Simulation summary

Compound  Symmetry  Functional  Result
LuInO₃  P6₃cm, no. 185  r2SCAN shifted to the HSE06 gap  refractive index at 589 nm (across c) 2.00; refractive index at 589 nm (along c) 2.04
CrSnSe₂  P1, no. 1  r2SCAN shifted to the HSE06 gap  refractive index at 589 nm (at 17° from b) 3.98; refractive index at 589 nm (at 28° from c) 4.02; refractive index at 589 nm (at 9° from a) 4.12
SrCa₂Ti₂O₇  I4/mmm, no. 139  r2SCAN shifted to the HSE06 gap  refractive index at 589 nm (across c) 2.17; refractive index at 589 nm (along c) 2.22
Na₃ScNp₂S₆  C2/m, no. 12  r2SCAN shifted to the HSE06 gap  refractive index at 589 nm (perpendicular to the ab plane) 2.34; refractive index at 589 nm (along a) 2.92; refractive index at 589 nm (along b) 2.91
Sr₂SeAt₂  P3̄m1, no. 164  r2SCAN shifted to the HSE06 gap with spin–orbit coupling  refractive index at 589 nm (across c) 2.26; refractive index at 589 nm (along c) 2.27
SnNS  P2₁/c, no. 14  r2SCAN+rVV10 shifted to the HSE06 gap  refractive index at 589 nm (perpendicular to the bc plane) 2.49; refractive index at 589 nm (along b) 4.04; refractive index at 589 nm (along c) 4.40
Nd4B4O11F2  C2/c  r2SCAN shifted to the HSE06 gap  refractive index at 589 nm (nearly perpendicular to the bc plane) 1.84; refractive index at 589 nm (along b) 1.85; refractive index at 589 nm (at 6° from c) 1.88
Rb₃NaZn₂F₈  P3̄m1, no. 164  r2SCAN shifted to the HSE06 gap  refractive index at 589 nm (across c) 1.42; refractive index at 589 nm (along c) 1.43
CuH₈C₁₀O₄F₆  P1̄, no. 2  r2SCAN+rVV10 shifted to the HSE06 gap  refractive index at 589 nm (at 35° from c) 1.47; refractive index at 589 nm (at 55° from c) 1.71; refractive index at 589 nm (at 15° from b) 1.80
CsRb₂GaO₃  C2/m, no. 12  r2SCAN shifted to the HSE06 gap  refractive index at 589 nm (at 32° from c) 1.74; refractive index at 589 nm (along b) 1.77; refractive index at 589 nm (at 45° from a) 1.78
NaCe₂Ag₃S₆  C2/m, no. 12  r2SCAN shifted to the HSE06 gap  refractive index at 589 nm (at 9° from c) 2.96; refractive index at 589 nm (nearly perpendicular to the bc plane) 3.38; refractive index at 589 nm (along b) 3.65
LuBi₂O₄I  P4/mmm, no. 123  r2SCAN shifted to the HSE06 gap  refractive index at 589 nm (across c) 2.59; refractive index at 589 nm (along c) 2.51